With DFT-r2SCAN, we obtain for Li2 Mo1 O6 Te1 (space group R3) a magnetic moment per atom of 0.00 μB/atom.
With DFT-PBE, we obtain for Na2WO4 (space group P2/c) a magnetic moment per atom of 0.00 μB/atom.
Calculations on Pt(111), 25 °C, 100 Pa with PBE yield a minimum energy change for swapping with a second-layer atom of 0.00 eV, an activation energy for OH + H of 0.24 eV and a cleaning time (log10 of the value in seconds) of 4.56.
Calculations on cinnabar-type HgTe with r2SCAN+D4 yield a formation energy from the elements of -0.16 eV per atom. As measured, HgTe (F-43m) has a formation enthalpy of -33.9 kJ/mol, or -0.176 eV/atom (298 K).
Calculations on Bi2Te3 (space group R-3m) with r2SCAN+D3(BJ) yield an orientationally averaged effective hole mass (harmonic average) of 0.065 m₀. In the lab, it shows a hole mass of 0.21 m_e (300 K).
With DFT-PBEsol, we obtain for NbW (space group Pm-3m) an electronic DOS in a window of about ±0.4 eV centered on the Fermi energy of 0.640 states/eV per atom, a G_VRH of 85.52 GPa, a VRH Young's modulus of 230.4 GPa, a highest Gamma-point phonon wavenumber of the calculated cell of 241.2 1/cm, a mixing energy relative to Nb and W in the Im-3m structure of -48.02 meV per atom and a Poisson's ratio (Voigt–Reuss–Hill average) of 0.347.
With DFT-PBEsol, we obtain for Sn incorporated on the Al sublattice (Sn_Al) (site 1 of 2) in Al2 As3 In1 (space group P3m1) (under -1% of biaxial strain in the (0001) plane ({111} on the underlying cubic axes), 1 in 8) an energy of substitution of 1.47 eV.
With r2SCAN+U, we obtain for Cs1 Fe4 K1 Mn1 O9 (space group Cmcm) a largest site-resolved magnetic moment of 3.97 Bohr magnetons, a magnetization of 0.00 T and an energetic preference for ferromagnetism over the lowest-lying alternative ordering of -182 meV per magnetic atom.
Calculations on a 2D slab of alpha-SnO (4 layers) with PBE+D3(BJ) yield a cleaving energy of 0.59 J/m2.
With DFT-PBE, we obtain for GeAs2O4F2 (space group C2/c) a formation energy from the elements of -1.62 eV per atom.
With DFT-r2SCAN, we obtain for Nd1 O1 P1 Zn1 (space group R-3m) a mass density of 5.99 g cm⁻³ and an energy relative to the most stable decomposition products of -94 meV per atom.
With HSE06+D3, we obtain for Zn2SeBr2 (space group I-4m2) a calculated VBM–CBM gap of 3.48 eV.
With DFT-HSE06, we obtain for Al1 N2 Sc1 (space group P-4m2) (on the lattice of GaAlN2) a calculated VBM–CBM gap of 3.18 eV.
With DFT-r2SCAN, we obtain for Au2 H4 Li1 Ta3 (space group P4/mmm) a mass density of 14.35 g cm⁻³, an energy relative to the most stable decomposition products of 120 meV per atom, a cohesive energy (E_coh) of 4.28 eV per atom and an electronic density of states at the Fermi level N(E_F) of 0.47 per eV per atom.
With DFT-HSE06, we obtain for CuBe2BS4 (space group I-4) a calculated E_g^dir of 3.05 eV, a mass density of 3.21 g cm⁻³ and an energy relative to the most stable decomposition products of 43 meV per atom.
With DFT-r2SCAN, we obtain for Cd1 In37 Rh5 Zn1 (space group P4) (wavelength: 633, thickness: 10) a b* color value (+ yellow, − blue) of 0.00, a chroma √(a*² + b*²) of 0.00, a solar absorptance of a flat surface of 26 %, a visible light transmittance of a film 10 nm thick of 17 %, a width of the spectral range with hyperbolic behavior of 0.00 eV and a reflectance difference between polarizations at 633 nm of 0 points.